Calculated properties

compound, space group, system, theory, remark, WF [eV]
MnPd4 (001), I4/m, -, DFT (r2SCAN), -, 4.74
Ti2Ni2Ga (100), P4/mbm, 10.0 Å film, HSE12s, -, 3.77
Ti3Rh2Pt, Cmmm, "(110) surface, ending in Rh over Ti and Pt", DFT (r2SCAN), -, 3.99
CoPd4Al5 (110), P4/mmm, 8.5 Å film, HISS, doubtful, 4.84
Co2Al3 (01-11), P-3m1, -, DFT (r2SCAN), -, 4.38
Au4Al3 (110), I4/mmm, 4.9 Å film, hybrid DFT (HSE06), -, 4.72
TmIr3B2 (0001), P6/mmm, half a layer of TmB2 termination above 3 Ir, DFT (r2SCAN), -, 3.42
Y3SiTe2, Immm, "(011) surface, ending in half a plane of Y over Te", r2SCAN+rVV10, -, 2.58